formula	symmetry	functional	result
Am(CN<sub>2</sub>)Cl	P2<sub>1</sub>/m	r2SCAN	electron effective mass perpendicular to the bc plane 5.5 mₑ; electron effective mass along the b axis 8.8 mₑ; electron effective mass along the c axis 26 mₑ
NiGaBO<sub>4</sub>	Cmcm	r2SCAN+U	electron effective mass along the c axis 0.31 mₑ; electron effective mass along the b axis 0.45 mₑ; electron effective mass along a 0.51 mₑ
P-Cu<sub>2</sub>WS<sub>4</sub>	-	r2SCAN+rVV10	effective mass of electrons in the (001) plane 1.3 mₑ; electron effective mass along the c axis 0.78 mₑ
CsVF<sub>6</sub>	R-3m	r2SCAN	effective mass of electrons in the (001) plane 18 mₑ; electron effective mass along the c axis 39 mₑ